According to DFT (r2SCAN), ordered SrMg0.5Zn1.5Cu2 (P-4m2) has a ρ × λ (worst axis) of 16.6 ×10⁻¹⁶ Ω m².

According to DFT (r2SCAN), Co3Ir5 (Cmmm) has a ρ × λ (worst axis) of 15.9 ×10⁻¹⁶ Ω m².